Computed values

Calculations on CrSr₂S₃ (space group P4/nmm) with r2SCAN meta-GGA yield a net magnetic moment of 0.00 μB per formula unit.
With r2SCAN+rVV10, we obtain for Ga₄Te₅ (space group R32) a net magnetic moment of 0.00 μB per formula unit.
With r2SCAN meta-GGA, we obtain for AlZnCo₂ (space group Fm3̄m) a net magnetic moment of 0.00 μB per formula unit.
Calculations on β′-MoO3 (space group P21/c) with r2SCAN meta-GGA yield a net magnetic moment of 0.00 μB per formula unit.
With PBEsol+SOC, we obtain for FeSbS (space group Pmn2₁) (remark: another spin order may be lower) a net magnetic moment of 0.56 μB per formula unit.
With r2SCAN meta-GGA, we obtain for CuNi₆Ti (space group P4/mmm) a net magnetic moment of 1.88 μB per formula unit.
With r2SCAN+U, we obtain for V₂NaF₆ (space group P4/nbm) (remark: the magnetic order is undecided) a net magnetic moment of 5.00 μB per formula unit.
Calculations on KNa(BH4)2 (space group P-4m2) with r2SCAN+rVV10 yield a net magnetic moment of 0.00 μB per formula unit.
Calculations on Ni₂NdP₂ (space group I4/mmm) with r2SCAN meta-GGA (remark: other calculations of this phase find no net moment) yield a net magnetic moment of 3.12 μB per formula unit.
Calculations on SrCo3AlGa (space group P63/mmc) with vdW-DF (remark: another spin order may be lower) yield a net magnetic moment of 2.04 μB per formula unit.
With DFT-LDA, we obtain for Al₂NiRh₃ (space group P4/mmm) (remark: another spin order may be lower) a net magnetic moment of 1.55 μB per formula unit.
With r2SCAN+rVV10, we obtain for ZrAl₂S₅ (space group P3̄m1) a net magnetic moment of 0.00 μB per formula unit.